DFT results

The (10-17) surface of Ge3Te4 [R-3m] was studied in r2SCAN+rVV10, where its surface energy equals 0.31 J/m².
Within r²SCAN, the (001) surface of Hf5Bi4 [I4/m] (3.8 Å film) is found to have a surface energy of 1.16 J/m².